Calculated properties

orthorhombic AgCuIn₂Sn₂S₈ (Imm2), electrons | r²SCAN with spin–orbit coupling (remark: The undoped crystal's own electrons and holes change the coefficient by 10 μV/K or more up to 10¹⁸ per cm³ at 900 K, and the second set's often at heavier doping and lower temperature too. Those values hang on the gap, and on giving electrons and holes the same relaxation time. r2SCAN usually makes a gap too narrow. HSE06 gives these bands a gap of 1.38 eV) | max. power factor/τ (Seebeck magnitude ≥ 100 μV/K, T = 300 K) 1.6 ×10¹⁰ W/(m K² s)
In₀.₁₂₅Ga₀.₈₇₅As₀.₆₈₇₅Sb₀.₃₁₂₅/AlSb₀.₂₅As₀.₇₅ heterojunction, (001) orientation, at the in-plane lattice constant of GaAs | HSE06 with spin–orbit coupling | conduction band discontinuity ΔEc (positive if higher in AlSb0.25As0.75) 0.044 eV | valence band discontinuity ΔEv (positive if higher in In₀.₁₂₅Ga₀.₈₇₅As₀.₆₈₇₅Sb₀.₃₁₂₅) 0.617 eV | calculated Eg(In₀.₁₂₅Ga₀.₈₇₅As₀.₆₈₇₅Sb₀.₃₁₂₅) 0.745 eV | calculated Eg(AlAs₀.₇₅Sb₀.₂₅) 1.406 eV
rhombohedral Sc₂Pd₄ZnSn (R-3m) | r2SCAN meta-GGA | PDOS(EF) of scandium 3d orbitals per eV per atom of Sc 0.51 | PDOS(EF) of palladium 4d orbitals per eV per atom of Pd 0.15 | PDOS(EF) of zinc 3d orbitals per eV per atom of Zn 0.005 | PDOS(EF) of tin 5s orbitals per eV per atom of Sn 0.029 | PDOS(EF) of tin 5p orbitals per eV per atom of Sn 0.32
SrVAsO6 (P-31c), electrons | HSE06 with spin–orbit coupling | Seebeck coefficient at 300 K and a carrier concentration of 1e+18 cm⁻³ -609 μV K⁻¹ | Seebeck coefficient at 300 K and a carrier concentration of 1e+19 cm⁻³ -410 μV K⁻¹ | Seebeck coefficient at 300 K and a carrier concentration of 1e+20 cm⁻³ -214 μV K⁻¹ | Seebeck coefficient at 300 K and a carrier concentration of 1e+21 cm⁻³ -46 μV K⁻¹
a-Se₀.₈₄As₀.₁₁Ge₀.₀₅ | r²SCAN+rVV10 (remark: a learned potential made the glass; this method failed its lab check; its conductivities tend to be low) | Allen–Feldman thermal conductivity κAF at T = 600 K 0.139 W/mK
monoclinic ZnMo₂O₇ (P2₁) | r2SCAN meta-GGA (remark: signs depend on the cell's orientation) | ionic Pockels coefficient r22 -9.78 pm/V | ionic Pockels coefficient r52 2.57 pm/V | ionic Pockels coefficient r12 -2.17 pm/V | ionic Pockels coefficient r61 -1.41 pm/V | ionic Pockels coefficient r32 -1.25 pm/V | ionic Pockels coefficient r43 -1.18 pm/V
hexagonal ScIn₃C₃ (P6₃/mmc), on the lattice of ScGa3C3 | GGA-PBEsol (remark: without LO-TO splitting) | ω_max(Γ) 885 cm⁻¹
orthorhombic AuRhSnS₃ (Cmcm) | r2SCAN meta-GGA | shortest Rh–S bond length 2.37 Å | shortest Au–S bond length 2.44 Å | shortest Sn–S bond length 2.59 Å
sapphire (Al₂O₃), Zr_Al–Hf_Al center | HSE06 hybrid DFT (remark: some electrons of Hf_Al–Zr_Al(-3) may be the host's own; shallow levels aren't counted) | minimum stable charge -3 e
orthorhombic V₂O₅ (Cmcm) | r²SCAN+rVV10 | pressure derivative of the band gap -12.4 meV/GPa | calculated hydrostatic deformation potential of the gap (dE_g/dlnV) 0.30 eV | calculated volume deformation potential of the minimum direct band gap -0.70 eV | bulk modulus 24.0 GPa; vs measured: V2O5 (Pmmn): bulk modulus 50 GPa
monoclinic PuO₂(SeO₃) (P2₁/m) | r²SCAN+rVV10 | magnitude of the Pu spin magnetic moment with spin-orbit coupling 1.55 μ_B | total ms (with SOC) 1.91 μB per formula unit
Zr2CS (R3m) | GGA-PBEsol | lowest zone-center optical phonon frequency (negative if imaginary) 190.6 cm⁻¹
C12H14BiBr5N2 (P21) | r²SCAN+rVV10 | ΔE(VB1–VB2) 0.00 eV
orthorhombic PtCuPTe₂ (Cmc2₁), +2% biaxial strain in the (100) plane | OFR2 | DOS near EF (about ±0.2 eV) 0.274 states/eV per atom
orthorhombic Np₂Rh₃Pt₃ (Pmmm) | r2SCAN meta-GGA | mean Bader charge on neptunium atoms 1.54 e | mean Bader charge on rhodium atoms -0.34 e | mean Bader charge on platinum atoms -0.69 e
BaLaZn2Si2 (P-3m1) | r²SCAN+D3(BJ)-ATM+SOC | volume 24.3 Å^3/atom
orthorhombic ZrNiB₂ (Cmcm), (150) face, no spin | r2SCAN meta-GGA | specific surface energy 2.62 J m-2
tetragonal LiCa₂C₃H (P4/mbm), electrons | r²SCAN with spin–orbit coupling | Seebeck coefficient at 600 K and a carrier concentration of 1e+18 cm⁻³ -658 μV K⁻¹ | Seebeck coefficient at 600 K and a carrier concentration of 1e+19 cm⁻³ -460 μV K⁻¹ | Seebeck coefficient at 600 K and a carrier concentration of 1e+20 cm⁻³ -264 μV K⁻¹ | Seebeck coefficient at 600 K and a carrier concentration of 1e+21 cm⁻³ -97 μV K⁻¹
L10 MgIn | r2SCAN meta-GGA | superconducting Tc (mu* = 0.10) 1.2 K | superconducting Tc (mu* = 0.16) 0.33 K
tetragonal Ba₃TiS₅ (I4/mcm), Nb_Ti | r²SCAN+rVV10 with HSE06 band edges (remark: further charges may be stable) | (+1/0) thermodynamic transition level above the valence band edge 1.55 eV | (+1/0) thermodynamic transition level below the conduction band edge 0.65 eV
triclinic YBi₁₅Ti₁₂O₄₈ (P1) | r²SCAN with spin–orbit coupling | electronic band gap at the r2SCAN+SOC level 2.53 eV
tetragonal Ti₁₀VSb₅ (I422) | r2SCAN meta-GGA | mean Bader atomic volume of titanium 13.0 Å3 | mean Bader atomic volume of vanadium 17.9 Å3 | mean Bader atomic volume of antimony 28.6 Å3
BiSc6Se5 (C2/m) | r2SCAN meta-GGA | real permittivity ε′ at 633 nm 1.4 | imaginary dielectric function ε2(633 nm) 4.2
rhombohedral NiRhO₂ (R-3m) | r²SCAN+U | real permittivity ε′ at 633 nm -7.4 | imaginary dielectric function ε2(633 nm) 7.1
monoclinic KCo₂F₆ (C2/m) | r²SCAN+U | electron effective mass m* 11.00 m₀
cubic Sr₂In₂S₃ (I2₁3), (301) face | r²SCAN+rVV10 | specific surface energy 0.61 J m-2
monoclinic Li₄PdZrO₆ (C2) | r²SCAN shifted to the HSE06 gap | direct absorption edge (α = 1 μm⁻¹) 3.78 eV | calculated energy difference ΔE (absorption onset minus band gap) 0.24 eV | direct absorption edge (α = 10 μm⁻¹) 3.93 eV | optical absorption coefficient for vertical transitions at a wavelength of 589 nm 0.00 per μm | theoretical maximum power conversion efficiency of a 0.5 μm thick solar cell from direct absorption 0.3 %
CuInTe2 (R3m) | HSE06 hybrid DFT (remark: doubtful: it includes the strain energy of another functional's geometry) | enthalpy of formation -0.37 eV/atom; vs measured: CuInTe2 (I-42d): formation enthalpy -107.1 kJ/mol
monoclinic SrCa₅P₃At₃ (Cm), at 6 GPa | r2SCAN meta-GGA | lowest zone-center optical phonon frequency (negative if imaginary) 64.21 cm⁻¹ | mean clamped-ion dielectric constant 6.168 | mean long-wavelength refractive index 2.483
monoclinic Na₇La₈NS₁₄ (Cm) | r2SCAN meta-GGA | enthalpy of formation -2.08 eV/atom
cubic K₂LiGaF₆ (Fm-3m), Hᵢ, in the growth that favours it most | r²SCAN with HSE06 band edges | formation energy with the Fermi level at midgap 1.48 eV
Cs3Pr2YSe6 (C2/m) | r²SCAN+rVV10 shifted to the HSE06 gap | index of refraction at 589 nm for light polarized perpendicular to the ab-plane 2.35 | RI at 589 nm (along b) 2.47 | real part of the refractive index for E ∥ a at 589 nm 2.47